Formula, Symmetry, Case, Theory, Remark, Result
BeCd2ZnS4 (beryllium cadmium zinc sulfide), "R3m, rhombohedral", -, PBEsol, -, lowest optical phonon at the zone centre (negative if imaginary) 33.67 cm⁻¹; mean electronic relative permittivity 6.095; mean lattice thermal conductivity at 300 K 4.194 W/(m K); lattice thermal conductivity across the c axis at 300 K 4.949 W/(m K); mean lattice thermal conductivity at 300 K with a single isotope of each element 4.329 W/(m K); long-wavelength refractive index (mean over directions) 2.469
Y2ScPd2 intermetallic, "P4/mbm, tetragonal", -, r2SCAN, -, wavelength (dip in reflectance) 420 nm; reflectance (dip in reflectance) 34 %
SrPdCuSb2 (strontium palladium copper antimonide), "P4/nmm, tetragonal", -, r2SCAN, -, formation energy -0.67 eV/atom
PdSnS (palladium tin sulfide), "P213, cubic", -, r2SCAN, -, vibrational free energy (50 K) 33 meV/atom; vibrational free energy (100 K) 30 meV/atom; vibrational free energy (200 K) 12 meV/atom; vibrational free energy (298 K) -16 meV/atom; vibrational free energy (600 K) -145 meV/atom; vibrational free energy (1000 K) -375 meV/atom
DySCl, P21/c, -, r2SCAN, -, bulk over shear modulus 2.24; longitudinal sound speed 4.30 km/s; transverse sound speed 2.27 km/s; mean sound speed 2.54 km/s; Debye temperature 260 K; minimum lattice thermal conductivity 0.58 W/(m K)
InTeI, "P21/c, monoclinic", -, r²SCAN+rVV10 and r²SCAN, -, strongest Raman line 118 cm-1; strongest Raman line percent of area 63; strongest Raman line efficiency 7000 ×10⁻⁹ per cm per sr; total Raman efficiency 11000 ×10⁻⁹ per cm per sr; mean electronic permittivity 6.27
KAg2Hg2F7, Imm2, -, r²SCAN shifted to the HSE06 gap, -, theoretical onset above band gap 0.41 eV; onset of direct absorption at 10 per μm 3.93 eV; direct absorption at 589 nm 0.00 per μm; efficiency of an ideal solar cell 0.5 μm thick by direct absorption 11.6 %
TiTa4S10 (titanium tantalum sulfide), "R3m, rhombohedral", -, r²SCAN+rVV10, -, field gradient Vzz (Ti) -5.36 ×10²¹ V/m²; field gradient's asymmetry (Ti) 0.00; quadrupole coupling size (Ti) 32.0 MHz; highest NQR line (Ti) 6.85 MHz
film of Y2In on AlAs(001), -, -, r2SCAN, -, interface energy -0.90 J/m²
BaRuGe2, P21/m, -, r2SCAN, -, volume 22.6 Å³/atom
NaFeNbSe3 (sodium iron niobium selenide), "P21/m, monoclinic", -, r2SCAN, -, shear modulus 24.2 GPa; Young's modulus 61.0 GPa; Poisson ratio 0.26; density 5.38 g/cm³; hydrostatic bulk modulus 39.0 GPa; universal anisotropy index 2.5
Li4NiTaO6 (lithium nickel tantalum oxide), "C2, monoclinic", -, r²SCAN+U, -, energy above hull 31 meV/atom; density 5.64 g/cm³; formation energy with spin-orbit coupling -2.329 eV/atom
Rb2Y2Te3Se, "P3m1, trigonal", -, r²SCAN+rVV10 shifted to the HSE06 gap, -, refractive index at long wavelengths 2.42; electronic permittivity 5.84; refractive index at 589 nm 2.67; birefringence at long wavelengths 0.121; birefringence at 589 nm 0.217; onset of direct absorption at 1 per μm 2.89 eV
TbZnSn2 intermetallic, "P4/nmm, tetragonal", -, r2SCAN, -, plasma frequency 5.15 eV; rms Fermi velocity 7.99 ×10⁵ m/s; resistivity times mean free path 15.8 ×10⁻¹⁶ Ω m²; lowest plasma frequency 3.85 eV; highest plasma frequency 5.69 eV; resistivity times mean free path along best axis 13.4 ×10⁻¹⁶ Ω m²
marcasite-type RuAs2, "Pnnm, orthorhombic", +3% uniaxial strain along [001], r2SCAN, without LO-TO splitting, highest zone-center phonon 300 cm-1
Y6Mg23 intermetallic, "Fm-3m, cubic", -, r2SCAN, -, density 2.52 g/cm³; energy above competing phases 13 meV/atom; cohesive energy 2.28 eV/atom; states at Fermi level 0.59 per eV per atom